## NiGe(011) (Pnma)/CaMg$_2$N$_2$(10$\bar{1}$1) (P$\bar{3}$m1) interface
r²SCAN+rVV10 results
remark: this method failed a lab check: work of separation
ideal work of separation (W$_{sep}$): 1.37 J/m²